DFT results

r²SCAN predicts that GaAl3As2Sb2 (P3m1) has a unit cell volume (8 atoms) of 208.7 Å³ and a volume per atom of 26.08 Å³.